formula & symmetry & case & functional & Young's modulus [GPa] \\
\hline
Sc-Co-Sn compound Sc2Co2Sn & P4/mbm & without spin polarization & r2SCAN meta-GGA & 115 \\